PBEsol predicts that antiperovskite Co3MgC (remark: other calculations of this phase find no net moment) has a magnetic moment per formula unit of 1.03 μB. r2SCAN predicts that Rh5Ga2Sb [Pbam, orthorhombic] has a magnetic moment per formula unit of 0.25 μB. r2SCAN gives W3Co20B6 [Fm-3m, cubic] a magnetic moment per formula unit of 20.40 μB. r2SCAN+D4 gives (P3N3Br6)(Br2) [Cm, monoclinic] a magnetic moment per formula unit of 0.00 μB. B3LYP predicts that Hg3SnO2F6 [R-3m, rhombohedral] has a magnetic moment per formula unit of 0.00 μB. r2SCAN predicts that Pd(OH)2 [C2, monoclinic] has a magnetic moment per formula unit of 0.00 μB. r2SCAN+rVV10 predicts that MgAl2S4 [Pmn21, orthorhombic] has a magnetic moment per formula unit of 0.00 μB. r2SCANh gives La8Ag7CuO16 [P-1] a magnetic moment per formula unit of 0.00 μB. r2SCAN+rVV10 predicts that Ir2AsO5 [P21/c, monoclinic] (remark: the magnetic order is undecided) has a magnetic moment per formula unit of 0.20 μB. r2SCAN+U predicts that GeV3O9 [P4/ncc, tetragonal] has a magnetic moment per formula unit of 0.00 μB. r2SCAN+rVV10 gives Cs3Sc2I9 [P63/mmc] a magnetic moment per formula unit of 0.00 μB. LDA gives IrNi5 [P-62m] a magnetic moment per formula unit of 3.36 μB. PBE predicts that TiTaO4 [Cmmm, orthorhombic] has a magnetic moment per formula unit of 0.77 μB. r2SCAN+rVV10 predicts that Fe2RuPdP4 [P21/m, monoclinic] has a magnetic moment per formula unit of 0.04 μB. r2SCAN predicts that NiPtGe [P-62m, hexagonal] has a magnetic moment per formula unit of 0.00 μB. r2SCAN+U gives HgNiF6 [R-3] a magnetic moment per formula unit of 0.00 μB. r2SCAN gives Zr7NbCoPd8Pb8 [R3m, rhombohedral] (remark: the magnetic order is undecided) a magnetic moment per formula unit of 2.02 μB. r2SCAN predicts that MnRhCoAl [F-43m] (remark: other calculations of this phase find no net moment) has a magnetic moment per formula unit of 4.33 μB. r2SCAN gives MgCrRh4Ga2 [P4/mmm] a magnetic moment per formula unit of 0.00 μB. PBE predicts that Ir9In5B4 [P-62m, hexagonal] has a magnetic moment per formula unit of 0.00 μB. r2SCAN predicts that TiIn2C [P3m1] has a magnetic moment per formula unit of 0.00 μB. r2SCAN predicts that SrCa2V2O8 [R-3m, rhombohedral] has a magnetic moment per formula unit of 0.01 μB. r2SCAN+U+rVV10 gives KVAsI6 [P312, trigonal] a magnetic moment per formula unit of 0.00 μB. PBE gives Li2CrSb [I4/mmm, tetragonal] a magnetic moment per formula unit of 0.00 μB.